Computed values

When Ta₄N₅ (I4/m, no. 87) is calculated with r2SCAN, the electrical resistivity at 300 K is 78.0 μΩ-cm.

We ran SevenNet-l3i5 (machine-learned potential) on the (100) surface of WRh3 (Pmmn) (6.5 Å film) and found that its γ_surf is 2.26 J/m^2.

We ran r2SCAN on BiNiSe (Pmn2₁, no. 31) and found that its Bi 6s electron count per atom (filled states) is 1.9, its occupied Bi 6s band center relative to the Fermi level is -11.17 eV, its Bi 6p electron count per atom (filled states) is 3.0, its occupied Bi 6p band center relative to the Fermi level is -3.48 eV, its Ni 3d electron count per atom (filled states) is 8.8 and its occupied Ni 3d band center relative to the Fermi level is -2.13 eV.

We ran r2SCAN+U on CaCo6O12 (C2/m) and found that its volume per atom is 11.7 Å³/atom.

We ran r2SCAN on Zr5Ti (Amm2) and found that its stiffness matrix element C44 is 41.4 GPa, its stiffness matrix element C55 is 34.5 GPa and its stiffness matrix element C66 is 34.4 GPa.

When K₃UCl₇ (Cm, no. 8) is calculated with r2SCAN+U shifted to the HSE06 gap, the photon energy hν at the 1 per micron onset of direct absorption is 3.46 eV, the theoretical absorption edge offset above E_g is 0.23 eV, the photon energy hν at the 10 per micron onset of direct absorption is 5.49 eV, the α_dir(589 nm) is 0.00 per μm and the η_max of an ideal 0.5 μm thick solar cell (direct transitions only) is 0.9 %.

When V₃FeN (Cmcm, no. 63) is calculated with MACE-MPA-0 (machine-learned potential), the lowest ω_opt(Γ) (< 0 if imaginary) is 86.97 cm-1.

We ran r2SCAN+SOC on conduction electrons in Sr₂SiSe₂S₂ (P2₁/m, no. 11) and found that its thermoelectric power at 600 K and a carrier density of 1e+18 cm⁻³ is -599 uV/K, its thermoelectric power at 600 K and a carrier density of 1e+19 cm⁻³ is -402 uV/K, its thermoelectric power at 600 K and a carrier density of 1e+20 cm⁻³ is -212 uV/K and its thermoelectric power at 600 K and a carrier density of 1e+21 cm⁻³ is -89 uV/K.

When Ni-Ta-P-Al amorphous alloy (9 at.% Ta, 6 at.% P and 5 at.% Al, balance Ni) is calculated with r2SCAN (remark: a learned potential made the glass; some cells are partly ordered), the c_v (harmonic, 500 K) is 0.363 J g⁻¹ K⁻¹ and the c_v (harmonic, 600 K) is 0.367 J g⁻¹ K⁻¹.

When Fr2Ag2ZrTe4 (C222) is calculated with r2SCAN+rVV10, the Te 5p electron count per atom (filled states) is 4.8 and the centroid of the occupied Te 5p PDOS (E_VBM = 0) is -1.86 eV.

When In₂AlAsSe₃ (Cm, no. 8) (300 K) is calculated with r2SCAN+rVV10, the median v_g (heat carriers, highest-κ direction) is 1.4 km s⁻¹ and the median phonon lifetime (heat-carrying modes, κ_max direction) is 21 ps.

We ran r2SCAN+D3(BJ) on CSe2 (R-3c) and found that its directional harmonic mean hole mass ⟨1/m_h*⟩⁻¹ is 1.589 mₑ.